First-principles data

Compound	Space group	Method	Result
Y2Rh2Ga	Immm	r2SCAN meta-GGA	elastic tensor component C44 14.6 GPa; elastic tensor component C55 28.2 GPa; elastic tensor component C66 51.3 GPa
C4H7N8NaO3	P-1	r2SCAN+rVV10	elastic tensor component C24 5.2 GPa; elastic tensor component C25 1.5 GPa; elastic tensor component C26 -4.5 GPa; elastic tensor component C34 7.5 GPa; elastic tensor component C35 4.2 GPa; elastic tensor component C36 -0.3 GPa
ordered Mg0.25Zn0.75Se	I-42m	r2SCAN meta-GGA	elastic tensor component C11 81.8 GPa; elastic tensor component C12 50.1 GPa; elastic tensor component C13 50.3 GPa; elastic tensor component C33 81.7 GPa; elastic tensor component C44 35.6 GPa; elastic tensor component C66 35.6 GPa
Mg6Ga5Al	Immm	r2SCAN meta-GGA	elastic tensor component C11 100 GPa; elastic tensor component C12 38.3 GPa; elastic tensor component C13 27.6 GPa; elastic tensor component C22 105 GPa; elastic tensor component C23 36.1 GPa; elastic tensor component C33 94.8 GPa
Ca2Ge	Fm-3m	r2SCAN meta-GGA	elastic tensor component C11 87.6 GPa; elastic tensor component C12 13.5 GPa; elastic tensor component C44 21.8 GPa
half-Heusler TaFeSb	F-43m	r2SCAN meta-GGA	elastic tensor component C11 360 GPa; elastic tensor component C12 105 GPa; elastic tensor component C44 83.5 GPa
Ta2Nb3Mo2	C2/m	r2SCAN meta-GGA	elastic tensor component C11 267 GPa; elastic tensor component C12 187 GPa; elastic tensor component C13 154 GPa; elastic tensor component C22 294 GPa; elastic tensor component C23 164 GPa; elastic tensor component C33 291 GPa
V2O3F3	P1	r2SCAN+U	elastic tensor component C44 52.9 GPa; elastic tensor component C55 49.6 GPa; elastic tensor component C66 51.6 GPa; elastic tensor component C14 20.9 GPa; elastic tensor component C15 -5.4 GPa; elastic tensor component C16 -5.7 GPa
MgCd2ZnTe4	I-4	r2SCAN+rVV10	elastic tensor component C11 56.2 GPa; elastic tensor component C12 37.3 GPa; elastic tensor component C13 37.3 GPa; elastic tensor component C33 56.3 GPa; elastic tensor component C44 21.5 GPa; elastic tensor component C66 22.0 GPa
La2Au6Al	P-3m1	r2SCAN meta-GGA	elastic tensor component C11 124 GPa; elastic tensor component C12 73.9 GPa; elastic tensor component C13 92.2 GPa; elastic tensor component C33 138 GPa; elastic tensor component C44 29.5 GPa; elastic tensor component C14 8.3 GPa
La4N2Se3	C2/c	r2SCAN+rVV10	elastic tensor component C11 125 GPa; elastic tensor component C12 42.2 GPa; elastic tensor component C13 46.4 GPa; elastic tensor component C22 141 GPa; elastic tensor component C23 46.1 GPa; elastic tensor component C33 92.7 GPa
Pb2(BO3)Br	P321	r2SCAN meta-GGA	elastic tensor component C11 71.6 GPa; elastic tensor component C12 41.7 GPa; elastic tensor component C13 15.5 GPa; elastic tensor component C33 37.3 GPa; elastic tensor component C44 13.3 GPa; elastic tensor component C14 -0.1 GPa
NbS3	P21/m	r2SCAN+rVV10	elastic tensor component C46 0.1 GPa
Fe3Ni3Pd2	Pmmm	r2SCAN meta-GGA	elastic tensor component C11 250 GPa; elastic tensor component C12 153 GPa; elastic tensor component C13 159 GPa; elastic tensor component C22 278 GPa; elastic tensor component C23 152 GPa; elastic tensor component C33 242 GPa
YRh2Zn2	P4/mbm	r2SCAN meta-GGA	elastic tensor component C11 222 GPa; elastic tensor component C12 134 GPa; elastic tensor component C13 81.1 GPa; elastic tensor component C33 239 GPa; elastic tensor component C44 55.0 GPa; elastic tensor component C66 51.0 GPa
CaAu	Pnma	r2SCAN meta-GGA	elastic tensor component C44 28.1 GPa; elastic tensor component C55 19.8 GPa; elastic tensor component C66 30.6 GPa